DFT results

Q: What does MACE-MPA-0 (machine-learned potential) give for orthorhombic VIr2NbO8 (space group Imm2, orthorhombic) (remark: doubtful: it relaxed to a cell whose proportions differ from the given one's by over 8%)?
A: The volume of the conventional unit cell is 270.8 Å³ and the number of formula units Z is 2.

Task: estimate the r²SCAN result for Sc2ZrO (space group Cmmm).
Answer: volume of the conventional unit cell 285.8 Å³, number of atoms in the cell 16 and volume per atom 17.86 Å³

Task: estimate the HSE12 result for W3Zn2CdIn6 (space group Fmmm).
Answer: volume of the conventional unit cell (48 atoms) 879.1 Å³

Task: estimate the r²SCAN result for tetragonal KCuC2 (space group P4_2/mmc, tetragonal).
Answer: volume of the conventional unit cell 180.0 Å³ and number of atoms in the cell 8

Task: estimate the PBEsol result for ScAg2Zn (space group Cmcm).
Answer: volume of the conventional unit cell (16 atoms) 275.2 Å³

Q: What does r²SCAN give for NbCoRuZn (space group F-43m)?
A: The volume of the conventional unit cell (16 atoms) is 219.5 Å³ and the volume per atom is 13.72 Å³.

Q: What does LDA give for tetragonal MgPt2Sn (space group I4/mmm, tetragonal)?
A: The volume of the conventional unit cell is 130.7 Å³, the number of atoms in the cell is 8 and the volume per atom is 16.33 Å³.

Task: estimate the PBEsol result for rhombohedral Co7H (space group R-3m, rhombohedral).
Answer: volume of the conventional unit cell (hexagonal axes, 24 atoms) 223.7 Å³

Q: What does MS0 give for tetragonal FrSr2F5 (space group I4/mmm, tetragonal)?
A: The volume of the conventional unit cell (16 atoms) is 331.8 Å³.

Task: estimate the PET-OMat-S (machine-learned potential) result for Li4Ba2SrCaBi4 (space group C2/m).
Answer: volume of the conventional unit cell 739.4 Å³ and number of atoms in the cell 24

Task: estimate the HSE06 result for tetragonal CaPbTe2 (space group P4/mmm, tetragonal).
Answer: volume of the conventional unit cell 134.7 Å³, number of atoms in the cell 4 and volume per atom 33.66 Å³

Task: estimate the HSE06 result for orthorhombic Na3SbS2Se2 (space group Fmm2, orthorhombic).
Answer: volume of the conventional unit cell 813.6 Å³, number of atoms in the cell 32 and volume per atom 25.42 Å³

Task: estimate the HSEsol result for trigonal Sn2Pb5Si (space group P3m1, trigonal).
Answer: volume of the conventional unit cell 284.2 Å³, number of atoms in the cell 8 and volume per atom 35.52 Å³

Task: estimate the r²SCAN result for hexagonal ordered ScTe0.5S0.5 (space group P6_3/mmc, hexagonal).
Answer: volume of the conventional unit cell 168.3 Å³ and number of atoms in the cell 8

Task: estimate the PBEsol result for orthorhombic ZnCdCl4 (space group P222_1, orthorhombic) (remark: doubtful: two programs disagree under PBEsol).
Answer: volume of the conventional unit cell 339.0 Å³ and number of formula units Z 2

Q: What does r2SCAN+rVV10 give for orthorhombic CsBaAs (space group Pnma, orthorhombic)?
A: The volume of the conventional unit cell is 483.5 Å³ and the number of atoms in the cell is 12.

Q: What does PBE give for C54-TiSi2?
A: The volume of the conventional unit cell (Z = 8) is 339.9 Å³.

Task: estimate the SevenNet-0 (machine-learned potential) result for orthorhombic InGaTe2 (space group I222, orthorhombic) (remark: doubtful: it relaxed to a cell whose proportions differ from the given one's by over 8%).
Answer: volume of the conventional unit cell 504.9 Å³ and number of formula units Z 4

Q: What does rigid-ion Morse (force field) give for tetragonal BaTiO3 (space group P4mm, tetragonal) (remark: doubtful)?
A: The volume of the conventional unit cell (5 atoms) is 64.12 Å³.

Q: What does PBEsol give for triclinic ordered Si1.75Ge1.25P4 (space group P1, triclinic)?
A: The volume of the conventional unit cell (28 atoms) is 574.4 Å³.

Task: estimate the vdW-DF3-opt1 result for monoclinic Ge3O4 (space group P2_1/c, monoclinic).
Answer: volume of the conventional unit cell (Z = 2) 181.1 Å³

Q: What does MACE-MPA-0 (machine-learned potential) give for orthorhombic Fe2Pd3Pt2Ni (space group Amm2, orthorhombic)?
A: The volume of the conventional unit cell is 227.8 Å³, the number of atoms in the cell is 16 and the volume per atom is 14.24 Å³.

Task: estimate the r2SCAN+SOC result for Cu2SnS3 (space group Imm2).
Answer: volume of the conventional unit cell (Z = 2) 239.7 Å³

Q: What does r²SCAN give for orthorhombic Na2TlGdO4 (space group Fmmm, orthorhombic)?
A: The volume of the conventional unit cell (Z = 8) is 881.9 Å³.

Q: What does MACE-MPA-0 (machine-learned potential) give for Ta3Co8Al (space group C2/m)?
A: The volume of the conventional unit cell (Z = 2) is 297.4 Å³.

Q: What does PBEsol give for tetragonal SnGe4C (space group I-4m2, tetragonal)?
A: The volume of the conventional unit cell (12 atoms) is 246.1 Å³.

Task: estimate the GFN1-xTB (tight binding) result for γ-CuI.
Answer: volume of the conventional unit cell (Z = 4) 237.4 Å³

Task: estimate the LDA result for hexagonal TaZrS4 (space group P-6m2, hexagonal).
Answer: volume of the conventional unit cell (Z = 1) 116.4 Å³

Q: What does HSE12s give for ZrNi6Si4 (space group P-6m2)?
A: The volume of the conventional unit cell is 130.3 Å³ and the number of formula units Z is 1.

Q: What does vdW-DF-cx give for orthorhombic La6Cd3In (space group Pmm2, orthorhombic)?
A: The volume of the conventional unit cell is 306.3 Å³, the number of atoms in the cell is 10 and the volume per atom is 30.63 Å³.

Task: estimate the PET-OMAD-S (machine-learned potential) result for hexagonal ScCu2Al3 (space group P6/mmm, hexagonal).
Answer: volume of the conventional unit cell (6 atoms) 92.80 Å³

Q: What does r2SCAN+D3(BJ)-ATM give for trigonal Y2C (space group P-3m1, trigonal)?
A: The volume of the conventional unit cell is 69.15 Å³, the number of formula units Z is 1 and the volume per atom is 23.05 Å³.